Task: estimate the DFT-PBEsol result for A15 AuV3 (biaxial ε∥ = -0.75%, (111) plane).
Answer: calculated band gap 0.0 eV
When unstrained AuV3 (A15, Pm-3n) is measured, the band gap is 0 eV (a metal, no gap).

Task: estimate the DFT-HSE06 result for Hf8O15F2 (C2/c, No. 15).
Answer: calculated band gap 5.8 eV

Q: What does DFT-HSE06 give for Pt2BaAs2 (C2/m, No. 12)?
A: The calculated band gap is 0.0 eV.

Task: estimate the DFT-HSE06 result for NpY2Li3S6 (C2/m, No. 12).
Answer: calculated band gap 1.9 eV

Q: What does DFT-HSE06 give for PbSnGeTe3 (Cc, No. 9)?
A: The calculated band gap is 0.9 eV.

Task: estimate the DFT-HSE06 result for the (110) surface of ULaAs2 (P4/mmm, No. 123) (t_film = 5.9 Å).
Answer: calculated band gap 0.0 eV

Task: estimate the GW (G0W0@HSE06) result for HgPtS2 (P3m1, No. 156).
Answer: calculated band gap 1.5 eV

Task: estimate the GW (G0W0@r2SCAN) result for Y4Hf3Zr3O18 (Cm) (at 5 GPa).
Answer: calculated band gap 4.5 eV